r2SCAN, harmonic, at constant volume gives Ag3SiTe4 (space group I-42m) a Cv (r2SCAN, harmonic, T = 298 K) of 192.0 J/(mol K).
PBEsol+DMFT predicts that WNiCoCu (space group F-43m) has a Sommerfeld constant of 16.972 mJ/(mol K²).
a learned potential, harmonic, at constant volume, without any electrons' part, on a structure that the potential relaxed and DFT didn't gives ScMg2Au3 (space group P-3m1) a harmonic phonon heat capacity at 298 K calculated with a machine-learned potential of 142.2 J/(mol K).
PBEsol, quasi-harmonic to first order, at constant pressure, with the electrons' part, if any gives magnesium telluride (MgTe) (space group F-43m) a heat capacity at constant pressure at 300 K by PBEsol of 47.0 J/(mol K).
DFT (r2SCAN) gives Ca2BN2 (space group I4/mmm) an E_hull of 102 meV atom⁻¹, an atomisation energy per atom of 5.11 eV/atom, a density of states at the Fermi energy of 0.31 per eV per atom, a Sommerfeld parameter γ from the bare DOS at EF of 3.70 mJ/(mol K²) and a theoretical density of 2.18 g/cc.
PBEsol+DMFT gives NbWAl (space group Imma) a Sommerfeld constant of 4.761 mJ/(mol K²).
r2SCAN+rVV10 predicts that Ba2AgZn3Sb4 (space group P-4m2) has an E_hull of 62 meV atom⁻¹, an atomisation energy per atom of 2.97 eV/atom, a density of states at the Fermi energy of 0.25 per eV per atom, a Sommerfeld parameter γ from the bare DOS at EF of 5.9 mJ/(mol K²), a theoretical density of 6.75 g/cc and a formation energy E_f calculated with spin–orbit coupling (SOC) of -0.584 eV/atom.
r2SCAN, harmonic, at constant volume gives Li2PdSi (space group F-43m) a Cv (r2SCAN, harmonic, T = 298 K) of 84.4 J/(mol K).
DFT (r2SCAN) gives VFeRu3 (space group P-1) an E_hull of 139 meV atom⁻¹, an atomisation energy per atom of 5.68 eV/atom, a density of states at the Fermi energy of 0.81 per eV per atom, a Sommerfeld parameter γ from the bare DOS at EF of 9.50 mJ/(mol K²) and a theoretical density of 10.36 g/cc.
r2SCAN+rVV10 gives Ba2Mg3AgBi4 (space group P-4m2) an E_hull of 129 meV atom⁻¹, an atomisation energy per atom of 2.92 eV/atom, a density of states at the Fermi energy of 0.23 per eV per atom, a Sommerfeld parameter γ from the bare DOS at EF of 5.5 mJ/(mol K²), a theoretical density of 6.94 g/cc and a formation energy E_f calculated with spin–orbit coupling (SOC) of -0.575 eV/atom.
DFT (r2SCAN) gives MgZrCu3 (space group Cmcm) an E_hull of 83 meV atom⁻¹, an atomisation energy per atom of 3.91 eV/atom, a density of states at the Fermi energy of 0.54 per eV per atom, a Sommerfeld parameter γ from the bare DOS at EF of 6.40 mJ/(mol K²) and a theoretical density of 6.61 g/cc.
DFT (r2SCAN) predicts that FePd9Sn2 (space group P4/mmm) has an E_hull of 17 meV atom⁻¹, an atomisation energy per atom of 4.38 eV/atom, a density of states at the Fermi energy of 0.46 per eV per atom, a Sommerfeld parameter γ from the bare DOS at EF of 13.1 mJ/(mol K²), a theoretical density of 11.18 g/cc and a formation energy E_f calculated with spin–orbit coupling (SOC) of -0.365 eV/atom.